beta-Ge3N4 [P63/m] / SevenNet-l3i5+D3(BJ) (machine-learned potential) / unit-cell volume 174.6 Å³ / number of formula units Z 2
AlSc2 [P6_3/mmc, hexagonal] / optB88-vdW / volume of the unit cell (6 atoms) 125.9 Å³
Ni7FeN [P1, triclinic] / DFT (r2SCAN) / volume of the unit cell 278.1 Å³ / number of formula units Z 3
ScLaGe [I4/mmm, tetragonal] / PET-MAD-S 1.6 (machine-learned potential) / unit cell volume 309.4 Å³ / number of formula units Z 4
Hg3MnSe4 [P-43m, cubic] / N12 / unit cell volume 222.7 Å³ / number of atoms in the cell 8
Sn2Ir [Fm-3m, cubic] / WC / volume of the conventional unit cell (12 atoms) 256.8 Å³
Al2S3 [Cm] / DFT (r2SCAN) / cell volume 479.3 Å³ / number of atoms in the cell 20 / volume per atom 23.96 Å³
NaTaO3 (sodium tantalate) [R-3, rhombohedral] / DFT (PBE) / unit cell volume (hexagonal axes, 30 atoms) 399.3 Å³ / volume per atom 13.31 Å³
NbVO5 [Pm, monoclinic] / PET-OMat-S+D3(BJ) (machine-learned potential) / unit cell volume (7 atoms) 87.92 Å³ / volume per atom 12.56 Å³
ScSbGe2Te2 [P4mm, tetragonal] / DFT (PBE) / volume of the conventional unit cell (Z = 1) 148.5 Å³
NiCo2MgC [P4/mmm, tetragonal] / DFT (r2SCAN) / unit cell volume (Z = 1) 54.45 Å³
TiHgK2Se4 [I-42m, tetragonal] / DFT (LDA) / unit-cell volume 399.2 Å³ / number of atoms in the cell 16
CoRhMnSi [F-43m, cubic] / DFT (PBEsol) / unit cell volume (16 atoms) 191.1 Å³ / volume per atom 11.94 Å³
Mo2NbCsS3 [P2_1/m, monoclinic] / r²SCAN+rVV10 / unit-cell volume 333.5 Å³ / number of atoms in the cell 14 / volume per atom 23.82 Å³
Pd (palladium) / DFT (r2SCAN) / volume of the conventional unit cell 60.30 Å³ / number of atoms in the cell 4
LaNiCuSi2 [I-4m2] / hybrid DFT (HSE06) / unit cell volume (Z = 2) 165.9 Å³
W3Ta2Ti [P2/m, monoclinic] / PET-OMAD-S (machine-learned potential) / cell volume 97.44 Å³ / number of atoms in the cell 6 / volume per atom 16.24 Å³
Ru4SiGe3 [R3] / DFT (PBEsol) / volume of the conventional unit cell (hexagonal axes) 331.0 Å³ / number of atoms in the cell 24
Pt2LuLa [Amm2, orthorhombic] / PET-MAD-S 1.6 (machine-learned potential) / volume of the unit cell 182.5 Å³ / number of atoms in the cell 8 / volume per atom 22.81 Å³
InAlNSb [P3m1] / DFT (PBEsol) / volume of the unit cell (4 atoms) 85.46 Å³
Ta2Ti2ZnCu2O12 [P222, orthorhombic] / r²SCAN+U / volume of the unit cell 414.6 Å³ / number of atoms in the cell 38
Zr2InAl [Pmmm] / DFT (PBEsol) / volume of the unit cell 80.08 Å³ / number of formula units Z 1
SnGeS3 [Cc, monoclinic] / r²SCAN+rVV10 / cell volume V (Z = 4) 521.4 Å³ / volume per atom 26.07 Å³
Ni5Sc3La2 [Pmm2, orthorhombic] / DFT (r2SCAN) / conventional cell volume 1464 Å³ / number of formula units Z 8